At the r²SCAN+rVV10 level, triclinic C6H9F6NdO9 [No. 2] shows an elastic constant C24 of 3.1 GPa, an elastic constant C25 of -1.9 GPa, an elastic constant C26 of -2.2 GPa, an elastic constant C34 of -2.1 GPa, an elastic constant C35 of -1.5 GPa and an elastic constant C36 of -4.3 GPa.

According to r2SCAN, M-YNbO4 (110) (YO-terminated, with O beneath) has a surface energy of 1.2 J/m2.

At the r2SCAN level, Sr2InSi [Amm2] shows an elastic constant C11 of 85.2 GPa, an elastic constant C12 of 19.8 GPa, an elastic constant C13 of 19.3 GPa, an elastic constant C22 of 67.6 GPa, an elastic constant C23 of 18.4 GPa and an elastic constant C33 of 70.4 GPa.

In experiments on MnB (orthorhombic, Pnma), the density is 6.45 g/cm³. According to r2SCAN, tetragonal MnB [No. 141] has a shear modulus G of 199 GPa, a Young's modulus (Y) of 472 GPa, a Poisson's ratio (μ) of 0.19, a crystal density of 6.50 g/cm³, a bulk modulus −V(∂P/∂V) of 250 GPa and a universal anisotropy factor AU of 0.08.